Computed values

Within MACE-MPA-0 (machine-learned potential), YScGe2O7 (space group C2) (-2.4% biaxial strain in the (001) plane) is found to have a minimum optical phonon frequency ω$_{min}$ at the Γ point (imaginary modes negative) of 61.53 cm⁻¹.
Within GGA-PBEsol, AgSnSb (space group F$\bar{4}$3m) is found to have a minimum optical phonon frequency ω$_{min}$ at the Γ point (imaginary modes negative) of 77.02 cm⁻¹.
Within r²SCAN, Sn$_3$SbO$_4$F$_3$ (space group R3) is found to have a minimum optical phonon frequency ω$_{min}$ at the Γ point (imaginary modes negative) of 57.62 cm⁻¹, a relative permittivity ε$_r$ (electronic contribution, averaged over directions) of 4.054, a directionally averaged long-wavelength refractive index of 2.013 and a birefringence (n$_e$ − n$_o$) of 0.159.
Within HSE, HgZnSeS (space group Cc) (+2.4% uniaxial strain along [010], other dimensions held) is found to have a minimum optical phonon frequency ω$_{min}$ at the Γ point (imaginary modes negative) of 37.15 cm⁻¹.
Within GGA-PBEsol, Sn$_2$PbSi (space group P$\bar{6}$m2) (-2% uniaxial strain along [0001]) is found to have a minimum optical phonon frequency ω$_{min}$ at the Γ point (imaginary modes negative) of 15.97 cm⁻¹.
Within rev-vdW-DF2, LiO$_2$Cl (space group Cmcm) (at 1 GPa) (remark: doubtful: the differences between the cells may be largely numerical noise or rounding) is found to have a minimum optical phonon frequency ω$_{min}$ at the Γ point (imaginary modes negative) of 43.97 cm⁻¹.
TiMo$_5$Sb$_2$ (space group P$\bar{4}$m2) was studied in MACE-MPA-0 (machine-learned potential), where its minimum optical phonon frequency ω$_{min}$ at the Γ point (imaginary modes negative) equals 73.37 cm⁻¹.
Y$_2$ZnPt$_3$ (space group R$\bar{3}$m) was studied in HSE, where its minimum optical phonon frequency ω$_{min}$ at the Γ point (imaginary modes negative) equals 48.01 cm⁻¹.
Within GGA-PBEsol, In$_2$Ga$_3$AsSb$_4$ (space group R3m) is found to have a minimum optical phonon frequency ω$_{min}$ at the Γ point (imaginary modes negative) of 28.04 cm⁻¹, a Tr(κ$_L$)/3 at 300 K of 10.67 W m⁻¹ K⁻¹, a lattice thermal conductivity perpendicular to the c axis at 300 K of 11.82 W m⁻¹ K⁻¹ and an isotropic average of the lattice thermal conductivity tensor at 300 K in the absence of isotopic disorder of 10.76 W m⁻¹ K⁻¹.
Within rVV10, WSTe (space group P$\bar{3}$m1) is found to have a minimum optical phonon frequency ω$_{min}$ at the Γ point (imaginary modes negative) of 19.36 cm⁻¹.
Within r²SCAN, Cu2HgTe2 (space group Pmmn) is found to have a minimum optical phonon frequency ω$_{min}$ at the Γ point (imaginary modes negative) of 29.26 cm⁻¹.
CoGe2 (space group Cmce) (+3% biaxial strain in the (100) plane, other dimensions held) was studied in PET-MAD-S 1.6 (machine-learned potential), where its minimum optical phonon frequency ω$_{min}$ at the Γ point (imaginary modes negative) equals 91.86 cm⁻¹.
CsSrH$_2$F (space group P4/mmm) was studied in GGA-PBEsol, where its minimum optical phonon frequency ω$_{min}$ at the Γ point (imaginary modes negative) equals 32.40 cm⁻¹, its relative permittivity ε$_r$ (electronic contribution, averaged over directions) equals 3.037, its directionally averaged long-wavelength refractive index equals 1.743 and its birefringence (n$_e$ − n$_o$) equals -0.016.
Within GGA-PBEsol, Cd$_3$ZnSeTe$_3$ (space group Pmm2) is found to have a minimum optical phonon frequency ω$_{min}$ at the Γ point (imaginary modes negative) of 34.92 cm⁻¹.
Within r²SCAN, tetragonal BiZn4CsAs2 (space group P4/mmm) (+2% uniaxial strain along [001]) is found to have a minimum optical phonon frequency ω$_{min}$ at the Γ point (imaginary modes negative) of -41.43 cm⁻¹.
Within HSE, YTi2N3 (space group P-3m1) (on the lattice of YHf2N3) is found to have a minimum optical phonon frequency ω$_{min}$ at the Γ point (imaginary modes negative) of 51.23 cm⁻¹.
MgZrCu$_4$ (space group F$\bar{4}$3m) was studied in r²SCAN, where its minimum optical phonon frequency ω$_{min}$ at the Γ point (imaginary modes negative) equals 117.0 cm⁻¹.
GaAlNP (space group R3m) (+1% biaxial strain in the (0001) plane) was studied in r²SCAN, where its minimum optical phonon frequency ω$_{min}$ at the Γ point (imaginary modes negative) equals 133.3 cm⁻¹.
Within r²SCAN, ZnCd$_2$C$_3$N$_6$ (space group C2/m) (+2% biaxial strain in the (010) plane) is found to have a minimum optical phonon frequency ω$_{min}$ at the Γ point (imaginary modes negative) of 82.63 cm⁻¹, a relative permittivity ε$_r$ (electronic contribution, averaged over directions) of 4.261 and a directionally averaged long-wavelength refractive index of 2.064.
NbFe$_2$In (space group Fm$\bar{3}$m) was studied in HSE, where its minimum optical phonon frequency ω$_{min}$ at the Γ point (imaginary modes negative) equals 191.4 cm⁻¹.
Within HSE, SnGe$_4$Si (space group Imm2) (at 3 GPa) is found to have a minimum optical phonon frequency ω$_{min}$ at the Γ point (imaginary modes negative) of 63.23 cm⁻¹.
ZrFeNiSi$_2$ (space group I$\bar{4}$m2) was studied in HSE, where its minimum optical phonon frequency ω$_{min}$ at the Γ point (imaginary modes negative) equals 163.1 cm⁻¹.
ZrIrCuIn (space group F$\bar{4}$3m) was studied in HSE, where its minimum optical phonon frequency ω$_{min}$ at the Γ point (imaginary modes negative) equals 83.03 cm⁻¹.
Within rVV10, PtNiTe$_4$ (space group C2/m) is found to have a minimum optical phonon frequency ω$_{min}$ at the Γ point (imaginary modes negative) of 50.57 cm⁻¹.